Calculated properties

r2SCAN+SOC run on Hg₄AgAl₃ (P4/mmm, #123) finished: conventional cell volume (8 atoms) = 156.3 Å³
DFT (PBEsol) run on Zr₁₀AlGaSn₆ (P3̄1m, #162) finished: cell volume V = 375.6 Å³, number of formula units Z = 1, volume per atom = 20.87 Å³
HSEsol run on Tl₂Ag₇Zn₁₆Al₇Te₃₂ (Cmm2, #35) finished: cell volume (128 atoms) = 3776 Å³, volume per atom = 29.50 Å³
r2SCAN meta-GGA run on PrRhSi₂ (Cmcm, #63) finished: volume of the conventional unit cell = 301.9 Å³, number of formula units Z = 4
DFT (PBE) run on MgZnO₂ (R3m, #160) finished: unit cell volume (hexagonal axes) = 147.3 Å³, number of formula units Z = 3, volume per atom = 12.28 Å³
r2SCAN meta-GGA run on CuMnO₃ (Imm2, #44) finished: volume of the unit cell = 368.0 Å³, number of formula units Z = 8
r2SCAN meta-GGA run on VWO5(OH) (P1) finished: volume of the conventional unit cell = 101.6 Å³, number of atoms in the cell = 9
r2SCAN+D3(BJ) run on ordered Bi₂Se₀.₅S₀.₅ (P3̄m1, #164) finished: cell volume V = 359.6 Å³, number of atoms in the cell = 12, volume per atom = 29.97 Å³
GFN1-xTB (tight binding) run on Ga₃AlP₂As₂ (R3m, #160) finished: volume of the conventional unit cell (hexagonal axes) = 543.8 Å³, number of formula units Z = 3
r2SCAN+rVV10 run on ScSbTe (Pnma) finished: unit-cell volume = 303.1 Å³, number of formula units Z = 4
DFT-LDA run on Li4CeSn2 (R-3m) finished: volume of the conventional unit cell (hexagonal axes) = 427.4 Å³, number of atoms in the cell = 21
r2SCAN+SOC run on Zr₃N₂ (R3̄m, #166) finished: conventional cell volume (hexagonal axes) = 218.3 Å³, number of atoms in the cell = 15
r2SCAN+rVV10 run on FeAlSb (P3m1) finished: unit-cell volume = 369.2 Å³, number of atoms in the cell = 18
r2SCAN+rVV10 run on Na5LiBi2 (Pmm2) finished: cell volume V = 213.3 Å³, number of formula units Z = 1
r2SCAN meta-GGA run on Cd5S2Se3 (I4/mmm) finished: unit cell volume = 440.9 Å³, number of formula units Z = 2
DFT (PBEsol) run on ordered In₀.₇₅Al₀.₂₅Sb (P3m1, #156) finished: conventional cell volume (8 atoms) = 266.0 Å³